Calculated properties

formula & symmetry & method & result \\
\hline
lithium hydride & F$\bar{4}$3m & r²SCAN & cell volume V (Z = 4) 79.60 Å³ \\
BaMn4Se8 & R-3m & r²SCAN+rVV10 & volume of the conventional unit cell (hexagonal axes) 1065 Å³; number of atoms in the cell 39; volume per atom 27.32 Å³ \\
Ti$_{4}$MoGeSi$_{2}$ & Imm2 & r²SCAN & unit cell volume 240.9 Å³; number of atoms in the cell 16 \\
ScIn$_{4}$GaN$_{6}$ & C2/m & PBEsol & cell volume V 284.5 Å³; number of atoms in the cell 24 \\
Mg$_{2}$CdZn$_{5}$S$_{8}$ & R3m & PET-OMat-S (machine-learned potential) & cell volume V (hexagonal axes, 48 atoms) 1038 Å³ \\
SrIn$_{2}$As$_{2}$ & P6$_{3}$/mmc & rVV10 & volume of the conventional unit cell (Z = 2) 297.4 Å³ \\
SmPd2Ga2 & I4/mmm & r²SCAN & conventional cell volume (Z = 2) 186.2 Å³ \\
Nb$_{4}$InC$_{2}$P & P$\bar{6}$m2 & PBEsol & volume of the conventional unit cell (Z = 1) 115.5 Å³ \\
C$_{31}$H$_{32}$BrN$_{3}$O$_{3}$ & P1 & r²SCAN+rVV10 & unit cell volume (Z = 1) 650.3 Å³ \\
Al$_{2}$SeS & Cm & PET-OMat-S+D3(BJ) (machine-learned potential) & conventional cell volume 187.4 Å³; number of formula units Z 2 \\
RbS$_{3}$ & P$\bar{1}$ & r²SCAN+rVV10 & volume of the unit cell 240.5 Å³; number of atoms in the cell 8 \\
Tl$_{2}$BaSn$_{2}$Te$_{4}$ & C2/m & r²SCAN & unit cell volume 668.2 Å³; number of atoms in the cell 18; volume per atom 37.12 Å³ \\
Fe$_{3}$SnGe$_{2}$ & P6/mmm & r²SCAN & cell volume (Z = 1) 94.02 Å³ \\
Ag7AuCuSn2 & Cm & PBEsol & unit cell volume 379.4 Å³; number of atoms in the cell 22; volume per atom 17.25 Å³ \\
B2AsSb & P3m1 & WC & cell volume 64.42 Å³; number of formula units Z 1 \\
LaFe9Ga4C & I4/mcm & PBE & cell volume (Z = 4) 811.8 Å³; volume per atom 13.53 Å³ \\